Calculations on Fm-3m Ni(111) on R-3c Al2O3(0001) with r2SCAN+rVV10 yield a shortest distance across of 2.58 Å and an interface dipole of 0.308 eV.

Calculations on the Pd5B2(100)/ZnO(11-20) interface with r2SCAN+rVV10 yield a shortest distance across of 2.14 Å and an interface dipole of -0.467 eV.

With r2SCAN+rVV10, we obtain for I4/mmm Pt2Si(112) on P63/mmc Li3P(0001) a shortest distance across of 2.34 Å and an interface dipole of 3.07 eV.

Calculations on the W5Si3(110)/CsAu(110) interface with r2SCAN+rVV10 yield a shortest distance across of 2.59 Å and an interface dipole of 2.36 eV.